At the GGA-PBEsol level, a freestanding sheet of ZrSiTe shows a work function Φ of 4.8 eV. According to r²SCAN, Zr3O(11-22) surface (space group P6222) has a work function Φ of 3.4 eV. At the r²SCAN level, Ti3VN4(110) surface (space group Cmmm) (top layer half a plane of Ti, then 2 N) shows a work function Φ of 3.8 eV. At the r²SCAN level, Ti3Tc2Pd(01-12) surface (space group P-3m1) shows a work function Φ of 4.5 eV.